First-principles data

Formula	Symmetry	Theory	Result
BaAg2GeS4	I-42m	DFT (PBEsol)	volume of the unit cell 363.8 Å³; number of atoms in the cell 16; volume per atom 22.73 Å³
Rb3Cr2US6	C2/m	r2SCAN meta-GGA	volume of the unit cell 576.7 Å³; number of atoms in the cell 24
Ba2CeNpO6	Fm-3m	r²SCAN+U	volume of the unit cell 702.0 Å³; number of formula units Z 4
ZnTaSbO6	F-43m	DFT (PBEsol)	volume of the unit cell 473.2 Å³; number of atoms in the cell 36; volume per atom 13.14 Å³
TlYS2	R-3m	DFT-LDA	volume of the unit cell (hexagonal axes, Z = 3) 290.1 Å³
Y2Ga3Sn3	Pmmm	r2SCAN meta-GGA	volume of the unit cell 181.0 Å³; number of atoms in the cell 8
TiWCu	P4/nmm	r²SCAN+D3(BJ)	volume of the unit cell 85.95 Å³; number of atoms in the cell 6
YTeBr	Pmmn	r²SCAN+rVV10	volume of the unit cell 207.9 Å³; number of formula units Z 2